DFT-r2SCAN gives Zr2Ir9Zn (space group P4/mmm) a quadrupole coupling size (Zn) of 2.60 MHz and a highest NQR line (Zn) of 0.781 MHz.

r2SCAN+rVV10 predicts that C15H14F2N2O (space group P2_12_12, no. 18) has a quadrupole coupling size (N) of 4.63 MHz, a highest NQR line (N) of 3.78 MHz, a field gradient Vzz (F) of 27.4 ×10²¹ V/m² and a field gradient's asymmetry (F) of 0.16.

r2SCAN+U+rVV10 gives Cs2GaTiI6 (space group Immm, no. 71) a quadrupole coupling size (Ga) of 1.03 MHz, a highest NQR line (Ga) of 0.518 MHz, a field gradient Vzz (Ti) of 7.99 ×10²¹ V/m², a field gradient's asymmetry (Ti) of 0.07, a quadrupole coupling size (Ti) of 47.7 MHz and a highest NQR line (Ti) of 10.2 MHz.

DFT-r2SCAN gives Au2PdGa (space group P4/mmm, no. 123) a quadrupole coupling size (Ga) of 5.85 MHz and a highest NQR line (Ga) of 2.93 MHz.

DFT-r2SCAN predicts that Cs3LaSb2O6 (space group P-3m1, no. 164) has a quadrupole coupling size (Sb) of 383 MHz, a highest NQR line (Sb) of 115 MHz, a field gradient Vzz (O) of 7.78 ×10²¹ V/m², a field gradient's asymmetry (O) of 0.05, a quadrupole coupling size (O) of 4.82 MHz and a highest NQR line (O) of 1.44 MHz.

DFT-r2SCAN predicts that SrIrGa3Al (space group Pmma, no. 51) has a quadrupole coupling size (Al) of 26.2 MHz and a highest NQR line (Al) of 7.83 MHz.

DFT-r2SCAN gives LaIrAl2 (space group Cmcm, no. 63) a quadrupole coupling size (Al) of 9.85 MHz and a highest NQR line (Al) of 2.95 MHz.

DFT-r2SCAN gives NiSbSe (space group Pmn2_1, no. 31) a quadrupole coupling size (Sb) of 372 MHz, a highest NQR line (Sb) of 111 MHz, a field gradient Vzz (Se) of -12.9 ×10²¹ V/m² and a field gradient's asymmetry (Se) of 0.93.

DFT-r2SCAN predicts that Hf3ZnIn2 (space group P4/mmm, no. 123) has a quadrupole coupling size (In) of 252 MHz and a highest NQR line (In) of 42.0 MHz.

DFT-r2SCAN gives Cs3Na2LaF9 (space group P-3m1) a quadrupole coupling size (La) of 30.8 MHz and a highest NQR line (La) of 6.52 MHz.

r2SCAN+rVV10 predicts that NaBiMgSe3 (space group P2_1/m, no. 11) has a quadrupole coupling size (Bi) of 25.8 MHz, a highest NQR line (Bi) of 4.19 MHz, a field gradient Vzz (Mg) of 0.41 ×10²¹ V/m², a field gradient's asymmetry (Mg) of 0.58, a quadrupole coupling size (Mg) of 1.96 MHz and a highest NQR line (Mg) of 0.555 MHz.

DFT-r2SCAN gives ScZr3F15 (space group R-3c, no. 167) a quadrupole coupling size (Zr) of 17.3 MHz and a highest NQR line (Zr) of 5.16 MHz.

DFT-r2SCAN gives SrMgSn6 (space group Amm2, no. 38) a quadrupole coupling size (Mg) of 2.47 MHz and a highest NQR line (Mg) of 0.660 MHz.

DFT-r2SCAN gives SrAuZn (space group P-6m2, no. 187) a quadrupole coupling size (Zn) of 23.2 MHz and a highest NQR line (Zn) of 6.96 MHz.

DFT-r2SCAN predicts that Mg2NiZn2 (space group C2/c, no. 15) has a quadrupole coupling size (Ni) of 3.75 MHz, a highest NQR line (Ni) of 2.04 MHz, a field gradient Vzz (Zn) of 6.34 ×10²¹ V/m², a field gradient's asymmetry (Zn) of 0.38, a quadrupole coupling size (Zn) of 18.7 MHz and a highest NQR line (Zn) of 5.47 MHz.

DFT-r2SCAN predicts that Sc4InSbO (space group Cmcm, no. 63) has a quadrupole coupling size (Sb) of 45.4 MHz, a highest NQR line (Sb) of 13.6 MHz, a field gradient Vzz (O) of 3.28 ×10²¹ V/m², a field gradient's asymmetry (O) of 0.01, a quadrupole coupling size (O) of 2.03 MHz and a highest NQR line (O) of 0.610 MHz.

r2SCAN+U+rVV10 predicts that KV2Br8 (space group C2/m, no. 12) has a quadrupole coupling size (V) of 4.90 MHz and a highest NQR line (V) of 1.04 MHz.

r2SCAN+rVV10 predicts that RbNaWS4 (space group P2_1/m, no. 11) has a quadrupole coupling size (Na) of 1.24 MHz, a highest NQR line (Na) of 0.636 MHz, a field gradient Vzz (W) of 4.84 ×10²¹ V/m² and a field gradient's asymmetry (W) of 0.51.

DFT-r2SCAN gives Ba5Ga2Al3Ge (space group P-6m2, no. 187) a quadrupole coupling size (Al) of 3.56 MHz and a highest NQR line (Al) of 1.01 MHz.

DFT-r2SCAN gives ordered NiGa0.5Al0.5 (space group P4/mmm, no. 123) a quadrupole coupling size (Ga) of 5.16 MHz, a highest NQR line (Ga) of 2.58 MHz, a field gradient Vzz (Al) of 0.42 ×10²¹ V/m², a field gradient's asymmetry (Al) of 0.00, a quadrupole coupling size (Al) of 1.49 MHz and a highest NQR line (Al) of 0.448 MHz.

r2SCAN+rVV10 predicts that C13H9BF2N2O (space group Cc, no. 9) has a quadrupole coupling size (O) of 8.07 MHz and a highest NQR line (O) of 2.42 MHz.

r2SCAN+rVV10 predicts that TlAcTiS4 (space group P2_1/m, no. 11) has a quadrupole coupling size (Ti) of 20.9 MHz and a highest NQR line (Ti) of 4.48 MHz.

DFT-r2SCAN gives BaN2 (space group I4/mmm, no. 139) a quadrupole coupling size (N) of 0.454 MHz and a highest NQR line (N) of 0.341 MHz.

DFT-r2SCAN predicts that ScZrS3 (space group P-6c2, no. 188) has a quadrupole coupling size (Zr) of 41.8 MHz, a highest NQR line (Zr) of 12.5 MHz, a field gradient Vzz (S) of -2.17 ×10²¹ V/m², a field gradient's asymmetry (S) of 0.08, a quadrupole coupling size (S) of 3.64 MHz and a highest NQR line (S) of 1.82 MHz.